Simulation summary

We ran GGA-PBEsol on Pd2FeCr2 [Cmcm, orthorhombic] and found that its theoretical density is 9.780 g cm⁻³, its mean distance to the closest neighbouring atom is 2.469 Å, its lattice parameter a is 3.894 Å, its b-axis lattice constant is 16.70 Å, its c lattice constant is 3.893 Å and its mean Cr–neighbor distance (8 nearest neighbors) is 2.463 Å.

When Hg2Cd2SeTe3 [P3m1, trigonal] is calculated with r²SCAN (remark: doubtful), the lattice thermal conductivity at 300 K, averaged over x, y and z is 0.873 W/(m·K), the c-axis component of the lattice thermal conductivity tensor at 300 K is 0.732 W/(m·K) and the Tr(κ_L)/3 at 300 K with zero isotopic mass variance is 0.877 W/(m·K).